Q: What does r²SCAN+rVV10 give for Zr$_{2}$Te$_{4}$O$_{11}$Br$_{2}$ (space group No. 2)?
A: The IE (monolayer) is 6.97 eV, the electron affinity E$_{EA}$ of the free-standing monolayer is 3.35 eV, the layer thickness between outermost atomic planes is 8.06 angstrom, the interlayer d-spacing of the bulk is 8.25 angstrom and the closest atomic contact between neighboring layers is 3.36 angstrom.